Ti3Mg2 (R-3m) by EAM (force field) => volume of the unit cell (hexagonal axes) 290.8 Å³, number of formula units Z 3, volume per atom 19.38 Å³
Ag2 Be1 S4 Sn1 (I-4) by PET-OMat-S (machine-learned potential) => unit cell volume 345.7 Å³, number of atoms in the cell 16
Cr1 Fe3 Nb2 (P6<sub>3</sub>/mmc) by PET-OMat-S (machine-learned potential) => cell volume V 157.5 Å³, number of formula units Z 2
C8 Ta1 Ti6 W1 (P2/m) by GFN1-xTB (tight binding) => volume of the unit cell 151.3 Å³, number of atoms in the cell 16, volume per atom 9.453 Å³
TiRu2Ge (Fm-3m) by r²SCAN => unit cell volume 220.3 Å³, number of formula units Z 4, volume per atom 13.77 Å³
BaSrAg4Sn2S4Se4 (P2) by r²SCAN => volume of the unit cell 419.7 Å³, number of formula units Z 1
Pt1 Sr2 (Fm-3m) by r2SCAN+rVV10 => conventional cell volume (Z = 4) 390.1 Å³, volume per atom 32.51 Å³
Al5 Ni1 (Cmmm) by SevenNet-0 (machine-learned potential) => unit cell volume (12 atoms) 180.4 Å³